First-principles data

With DFT (r2SCAN), we obtain for orthorhombic calcium selenate (CaSeO₄) [Cmce] a number of 4p electrons per selenium atom in filled states of 1.4, an occupied Se 4p band center relative to the valence band maximum of -5.19 eV, a number of 2p electrons per oxygen atom in filled states of 5.0 and an occupied O 2p band center relative to the valence band maximum of -2.03 eV.